DFT results

GaS (gallium monosulfide) (space group P-6m2), electron transport by r2SCAN + SOC → Seebeck coefficient at 900 K (doping 1e+18 per cm³) -718 μV/K, Seebeck coefficient at 900 K (doping 1e+19 per cm³) -519 μV/K, Seebeck coefficient at 900 K (doping 1e+20 per cm³) -322 μV/K, Seebeck coefficient at 900 K (doping 1e+21 per cm³) -136 μV/K
CaZnTi2O6 (space group C2/c), electrons by r2SCAN + SOC → Seebeck coefficient at 900 K (doping 1e+18 per cm³) -806 μV/K, Seebeck coefficient at 900 K (doping 1e+19 per cm³) -607 μV/K, Seebeck coefficient at 900 K (doping 1e+20 per cm³) -408 μV/K, Seebeck coefficient at 900 K (doping 1e+21 per cm³) -206 μV/K
PbO (space group Pnma), electrons by HSE06 + SOC → Seebeck coefficient at 900 K (doping 1e+18 per cm³) -611 μV/K, Seebeck coefficient at 900 K (doping 1e+19 per cm³) -414 μV/K, Seebeck coefficient at 900 K (doping 1e+20 per cm³) -226 μV/K, Seebeck coefficient at 900 K (doping 1e+21 per cm³) -77 μV/K
Hf1 In2 S3 (space group P21/m), electron transport by HSE06 + SOC → Seebeck coefficient at 900 K (doping 1e+18 per cm³) -35 μV/K, Seebeck coefficient at 900 K (doping 1e+19 per cm³) -59 μV/K, Seebeck coefficient at 900 K (doping 1e+20 per cm³) -160 μV/K, Seebeck coefficient at 900 K (doping 1e+21 per cm³) -72 μV/K